DFT results

CuIrBa (C2/m, No. 12) was studied in PET-OMat-S (machine-learned potential), where its lowest optical phonon at the zone centre (negative if imaginary) equals 58.82 cm⁻¹.

ordered Mg₀.₆Zn₀.₄Te (I4̄m2, No. 119) was studied in r2SCAN+D3(BJ), where its lowest optical phonon at the zone centre (negative if imaginary) equals 34.74 cm⁻¹, its mean electronic relative permittivity equals 5.972, its long-wavelength refractive index (mean over directions) equals 2.444 and its birefringence (extraordinary less ordinary index) equals -0.036.

Within PET-OMAD-S (machine-learned potential), ordered Sn₀.₂Ge₀.₄Si₀.₄ (R3m, No. 160) is found to have a lowest optical phonon at the zone centre (negative if imaginary) of 40.12 cm⁻¹, a mean lattice thermal conductivity at 300 K of 26.55 W/(m K), a lattice thermal conductivity across the c axis at 300 K of 29.81 W/(m K), a lattice thermal conductivity along the c axis at 300 K of 20.04 W/(m K) and a mean lattice thermal conductivity at 300 K with a single isotope of each element of 30.55 W/(m K).

La₃NAs₂ (Immm, No. 71) was studied in HSE06, where its lowest optical phonon at the zone centre (negative if imaginary) equals -170.1 cm⁻¹.

Mn2B (I4/mcm) was studied in HSE06, where its lowest optical phonon at the zone centre (negative if imaginary) equals -81.81 cm⁻¹.

ZnNi₃Hf₄ (P4/mmm, No. 123) was studied in GGA-PBEsol, where its lowest optical phonon at the zone centre (negative if imaginary) equals 40.16 cm⁻¹.

Within GGA-PBEsol, InGa4P3As2 (R3m) (+0.5% uniaxial strain along [11-20]) is found to have a lowest optical phonon at the zone centre (negative if imaginary) of 42.29 cm⁻¹.

Hf3S3SeTe2 (P31m) (+3.38% shear strain between [11-20] and [0001]) was studied in rVV10, where its lowest optical phonon at the zone centre (negative if imaginary) equals 57.05 cm⁻¹.

B₄P₃Sb (Amm2, No. 38) (+1.5% uniaxial strain along [001]) was studied in GGA-PBEsol, where its lowest optical phonon at the zone centre (negative if imaginary) equals 126.3 cm⁻¹, its mean lattice thermal conductivity at 300 K equals 154.5 W/(m K) and its mean lattice thermal conductivity at 300 K with a single isotope of each element equals 175.5 W/(m K).

BaPt2Zn2 (I4/mmm) (at 3 GPa) was studied in HSE06, where its lowest optical phonon at the zone centre (negative if imaginary) equals 63.55 cm⁻¹.

Zn₅CdS₄Te₂ (P3m1, No. 156) was studied in SevenNet-0 (machine-learned potential), where its lowest optical phonon at the zone centre (negative if imaginary) equals 27.58 cm⁻¹.

Mg4CuS5 (Immm) was studied in MACE-MPA-0 (machine-learned potential), where its lowest optical phonon at the zone centre (negative if imaginary) equals 38.51 cm⁻¹.

Within GGA-PBEsol, Al₂RhNi (P3m1, No. 156) is found to have a lowest optical phonon at the zone centre (negative if imaginary) of 91.37 cm⁻¹, a resistivity from phonons at 300 K (along c) of 30.79 μΩ cm and an electrons' mean free path at 300 K of 6.520 nm.

Mg₅CaAs₄ (P3̄m1, No. 164) was studied in r²SCAN, where its lowest optical phonon at the zone centre (negative if imaginary) equals 62.81 cm⁻¹.

Sc4AuCu2Zn (R-3m) was studied in GGA-PBEsol, where its lowest optical phonon at the zone centre (negative if imaginary) equals 58.64 cm⁻¹.

InSr₃ (P4/mmm, No. 123) was studied in PET-OMAD-S (machine-learned potential), where its lowest optical phonon at the zone centre (negative if imaginary) equals 54.17 cm⁻¹.

VOCl₂Br (C2/m, No. 12) was studied in PET-OMAD-S+D3(BJ) (machine-learned potential), where its lowest optical phonon at the zone centre (negative if imaginary) equals -345.4 cm⁻¹.

Within HSE06, Ni₅Ti (Cmmm, No. 65) (-3% uniaxial strain along [001], other dimensions held) is found to have a lowest optical phonon at the zone centre (negative if imaginary) of 170.6 cm⁻¹.

YbTlO₂ (R3̄m, No. 166) was studied in MACE-MPA-0 (machine-learned potential) (remark: doubtful: it relaxed to a cell whose proportions differ from the given one's by over 8%), where its lowest optical phonon at the zone centre (negative if imaginary) equals 57.74 cm⁻¹.

Within r²SCAN, Al₄PAs₂Sb (I4̄2m, No. 121) (+3% uniaxial strain along [100], other dimensions held) is found to have a lowest optical phonon at the zone centre (negative if imaginary) of 99.99 cm⁻¹.

Na2TiTeO6 (R3) (-2.4% biaxial strain in the (0001) plane, other dimensions held) was studied in GGA-PBEsol, where its lowest optical phonon at the zone centre (negative if imaginary) equals 161.5 cm⁻¹.

Within HSE06, Ta3Pd2 (I4/mmm) (+2% biaxial strain in the (001) plane, other dimensions held) is found to have a lowest optical phonon at the zone centre (negative if imaginary) of 93.41 cm⁻¹.

Within GGA-PBEsol, Pb₃Ge₂Se₂Te₃ (Imm2, No. 44) (on the lattice of Pb3Sn2Se2Te3) is found to have a lowest optical phonon at the zone centre (negative if imaginary) of -109.5 cm⁻¹.

PtVTe₄ (P3̄m1, No. 164) was studied in r2SCAN+rVV10, where its lowest optical phonon at the zone centre (negative if imaginary) equals 29.58 cm⁻¹.